Computed values

PBEsol run on Rh3W (Pm-3m, cubic) finished: volume of the unit cell = 55.60 Å³, number of atoms in the cell = 4
PBEsol run on HfTi3O8 (P-4m2) finished: volume of the unit cell = 119.8 Å³, number of atoms in the cell = 12